DFT results

CH5ClNO3PZn in P21/c, #14 by r2SCAN+rVV10 shifted to the HSE06 gap → photon energy at which the direct absorption coefficient reaches 1 μm⁻¹ 6.92 eV, calculated absorption onset relative to the band gap 0.27 eV, photon energy at which the direct absorption coefficient reaches 10 μm⁻¹ 7.28 eV, direct absorption coefficient at 589 nm 0.00 per μm, ideal PCE at 0.5 μm absorber thickness (direct transitions only) 0.0 %
C12H9BrClN3O4 in P-1, #2 by r2SCAN+rVV10 shifted to the HSE06 gap → photon energy at which the direct absorption coefficient reaches 1 μm⁻¹ 2.94 eV, calculated absorption onset relative to the band gap 0.02 eV, photon energy at which the direct absorption coefficient reaches 10 μm⁻¹ 3.40 eV, direct absorption coefficient at 589 nm 0.00 per μm, ideal PCE at 0.5 μm absorber thickness (direct transitions only) 3.0 %
Tl(NO3)3·3H2O in R-3, #148 by r2SCAN+rVV10 shifted to the HSE06 gap → photon energy at which the direct absorption coefficient reaches 1 μm⁻¹ 4.47 eV, calculated absorption onset relative to the band gap 0.31 eV, photon energy at which the direct absorption coefficient reaches 10 μm⁻¹ 5.70 eV, direct absorption coefficient at 589 nm 0.00 per μm, ideal PCE at 0.5 μm absorber thickness (direct transitions only) 0.0 %
CH5O3P in P21/c by r2SCAN+rVV10 shifted to the HSE06 gap → photon energy at which the direct absorption coefficient reaches 1 μm⁻¹ 8.47 eV, calculated absorption onset relative to the band gap 0.35 eV, photon energy at which the direct absorption coefficient reaches 10 μm⁻¹ 9.54 eV, direct absorption coefficient at 589 nm 0.00 per μm, ideal PCE at 0.5 μm absorber thickness (direct transitions only) 0.0 %
FrZnNiF6 in Imma by r2SCAN+U shifted to the HSE06 gap → photon energy at which the direct absorption coefficient reaches 1 μm⁻¹ 3.04 eV, calculated absorption onset relative to the band gap 0.11 eV, photon energy at which the direct absorption coefficient reaches 10 μm⁻¹ 3.37 eV, direct absorption coefficient at 589 nm 0.00 per μm, ideal PCE at 0.5 μm absorber thickness (direct transitions only) 4.1 %
Mn2IBrCl2 in R3m, #160 by r2SCAN+U+rVV10 shifted to the HSE06 gap → photon energy at which the direct absorption coefficient reaches 1 μm⁻¹ 4.20 eV, calculated absorption onset relative to the band gap 1.22 eV, photon energy at which the direct absorption coefficient reaches 10 μm⁻¹ 4.62 eV, direct absorption coefficient at 589 nm 0.00 per μm, ideal PCE at 0.5 μm absorber thickness (direct transitions only) 0.1 %
BiCaS2Cl in C2/m, #12 by r2SCAN+rVV10 shifted to the HSE06 gap → photon energy at which the direct absorption coefficient reaches 1 μm⁻¹ 3.25 eV, calculated absorption onset relative to the band gap 0.44 eV, photon energy at which the direct absorption coefficient reaches 10 μm⁻¹ 3.55 eV, direct absorption coefficient at 589 nm 0.00 per μm, ideal PCE at 0.5 μm absorber thickness (direct transitions only) 2.4 %
C4H2KN5O6 in P21/c by r2SCAN+rVV10 shifted to the HSE06 gap → photon energy at which the direct absorption coefficient reaches 1 μm⁻¹ 2.88 eV, calculated absorption onset relative to the band gap 0.02 eV, photon energy at which the direct absorption coefficient reaches 10 μm⁻¹ 2.95 eV, direct absorption coefficient at 589 nm 0.00 per μm, ideal PCE at 0.5 μm absorber thickness (direct transitions only) 5.9 %
C19H14NOPS in P-1, #2 by r2SCAN+rVV10 shifted to the HSE06 gap → photon energy at which the direct absorption coefficient reaches 1 μm⁻¹ 4.08 eV, calculated absorption onset relative to the band gap 0.02 eV, photon energy at which the direct absorption coefficient reaches 10 μm⁻¹ 4.10 eV, direct absorption coefficient at 589 nm 0.00 per μm, ideal PCE at 0.5 μm absorber thickness (direct transitions only) 0.0 %
MoRbF4 in P21/c, #14 by r2SCAN+U shifted to the HSE06 gap → photon energy at which the direct absorption coefficient reaches 1 μm⁻¹ 4.74 eV, calculated absorption onset relative to the band gap 1.07 eV, photon energy at which the direct absorption coefficient reaches 10 μm⁻¹ 7.54 eV, direct absorption coefficient at 589 nm 0.00 per μm, ideal PCE at 0.5 μm absorber thickness (direct transitions only) 0.0 %
CoH2Br2 in C2/m, #12 by r2SCAN+U+rVV10 shifted to the HSE06 gap → photon energy at which the direct absorption coefficient reaches 1 μm⁻¹ 4.00 eV, calculated absorption onset relative to the band gap 0.47 eV, direct absorption coefficient at 589 nm 0.00 per μm, ideal PCE at 0.5 μm absorber thickness (direct transitions only) 0.0 %
C10H12N4O5S in P1, #1 by r2SCAN+rVV10 shifted to the HSE06 gap → photon energy at which the direct absorption coefficient reaches 1 μm⁻¹ 4.27 eV, calculated absorption onset relative to the band gap 0.10 eV, photon energy at which the direct absorption coefficient reaches 10 μm⁻¹ 4.27 eV, direct absorption coefficient at 589 nm 0.00 per μm, ideal PCE at 0.5 μm absorber thickness (direct transitions only) 0.0 %
Na2PO2N in Cmc21 by r2SCAN shifted to the HSE06 gap → photon energy at which the direct absorption coefficient reaches 1 μm⁻¹ 6.68 eV, calculated absorption onset relative to the band gap 1.38 eV, photon energy at which the direct absorption coefficient reaches 10 μm⁻¹ 7.52 eV, direct absorption coefficient at 589 nm 0.00 per μm, ideal PCE at 0.5 μm absorber thickness (direct transitions only) 0.0 %
GaCsH4 in Pnma, #62 by r2SCAN shifted to the HSE06 gap → photon energy at which the direct absorption coefficient reaches 1 μm⁻¹ 6.10 eV, calculated absorption onset relative to the band gap 0.15 eV, photon energy at which the direct absorption coefficient reaches 10 μm⁻¹ 6.36 eV, direct absorption coefficient at 589 nm 0.00 per μm, ideal PCE at 0.5 μm absorber thickness (direct transitions only) 0.0 %
IrSc2Na3O6 in C2/m, #12 by r2SCAN shifted to the HSE06 gap → photon energy at which the direct absorption coefficient reaches 1 μm⁻¹ 4.32 eV, calculated absorption onset relative to the band gap 0.17 eV, photon energy at which the direct absorption coefficient reaches 10 μm⁻¹ 4.44 eV, direct absorption coefficient at 589 nm 0.00 per μm, ideal PCE at 0.5 μm absorber thickness (direct transitions only) 0.0 %
Rb2TlTaO4 in I-4 by r2SCAN shifted to the HSE06 gap → photon energy at which the direct absorption coefficient reaches 1 μm⁻¹ 3.97 eV, calculated absorption onset relative to the band gap 0.21 eV, photon energy at which the direct absorption coefficient reaches 10 μm⁻¹ 4.09 eV, direct absorption coefficient at 589 nm 0.00 per μm, ideal PCE at 0.5 μm absorber thickness (direct transitions only) 0.0 %
MoZnSr2O6 in P21/c, #14 by r2SCAN shifted to the HSE06 gap → photon energy at which the direct absorption coefficient reaches 1 μm⁻¹ 3.87 eV, calculated absorption onset relative to the band gap 0.22 eV, photon energy at which the direct absorption coefficient reaches 10 μm⁻¹ 3.98 eV, direct absorption coefficient at 589 nm 0.00 per μm, ideal PCE at 0.5 μm absorber thickness (direct transitions only) 0.1 %
LiBi3O4Cl2 in Amm2 by r2SCAN shifted to the HSE06 gap → photon energy at which the direct absorption coefficient reaches 1 μm⁻¹ 4.11 eV, calculated absorption onset relative to the band gap 0.52 eV, photon energy at which the direct absorption coefficient reaches 10 μm⁻¹ 4.81 eV, direct absorption coefficient at 589 nm 0.00 per μm, ideal PCE at 0.5 μm absorber thickness (direct transitions only) 0.0 %
TlAgMnI4 in I-4 by r2SCAN+U+rVV10 shifted to the HSE06 gap → photon energy at which the direct absorption coefficient reaches 1 μm⁻¹ 3.78 eV, calculated absorption onset relative to the band gap 0.21 eV, photon energy at which the direct absorption coefficient reaches 10 μm⁻¹ 4.06 eV, direct absorption coefficient at 589 nm 0.00 per μm, ideal PCE at 0.5 μm absorber thickness (direct transitions only) 0.5 %
PaKS3 in R-3, #148 by r2SCAN+rVV10 shifted to the HSE06 gap → photon energy at which the direct absorption coefficient reaches 1 μm⁻¹ 3.04 eV, calculated absorption onset relative to the band gap 0.11 eV, photon energy at which the direct absorption coefficient reaches 10 μm⁻¹ 3.23 eV, direct absorption coefficient at 589 nm 0.00 per μm, ideal PCE at 0.5 μm absorber thickness (direct transitions only) 4.1 %
CaBi2O7B2 in Pnma, #62 by r2SCAN+rVV10 shifted to the HSE06 gap → photon energy at which the direct absorption coefficient reaches 1 μm⁻¹ 4.43 eV, calculated absorption onset relative to the band gap 0.04 eV, photon energy at which the direct absorption coefficient reaches 10 μm⁻¹ 4.98 eV, direct absorption coefficient at 589 nm 0.00 per μm, ideal PCE at 0.5 μm absorber thickness (direct transitions only) 0.0 %
CsCN3O6 in P21/c by r2SCAN shifted to the HSE06 gap → photon energy at which the direct absorption coefficient reaches 1 μm⁻¹ 3.64 eV, calculated absorption onset relative to the band gap 0.02 eV, photon energy at which the direct absorption coefficient reaches 10 μm⁻¹ 3.64 eV, direct absorption coefficient at 589 nm 0.00 per μm, ideal PCE at 0.5 μm absorber thickness (direct transitions only) 0.8 %
HfLaF7 in P21, #4 by r2SCAN shifted to the HSE06 gap → photon energy at which the direct absorption coefficient reaches 1 μm⁻¹ 9.30 eV, calculated absorption onset relative to the band gap 0.02 eV, photon energy at which the direct absorption coefficient reaches 10 μm⁻¹ 9.41 eV, direct absorption coefficient at 589 nm 0.00 per μm, ideal PCE at 0.5 μm absorber thickness (direct transitions only) 0.0 %
Co3Rb2F8 in C2/m, #12 by r2SCAN+U shifted to the HSE06 gap → photon energy at which the direct absorption coefficient reaches 1 μm⁻¹ 5.22 eV, calculated absorption onset relative to the band gap 0.44 eV, photon energy at which the direct absorption coefficient reaches 10 μm⁻¹ 8.08 eV, direct absorption coefficient at 589 nm 0.00 per μm, ideal PCE at 0.5 μm absorber thickness (direct transitions only) 0.0 %